Simulation summary

- La$_{2}$NiPd$_{3}$Ga$_{4}$ (No. 115): r2SCAN meta-GGA (remark: elastically unstable) density 8.11 g/cc
- BaSc$_{2}$F$_{8}$ (No. 5): r2SCAN meta-GGA average partial charge on barium by Bader partitioning 1.78 e, average partial charge on scandium by Bader partitioning 2.25 e, average partial charge on fluorine by Bader partitioning -0.79 e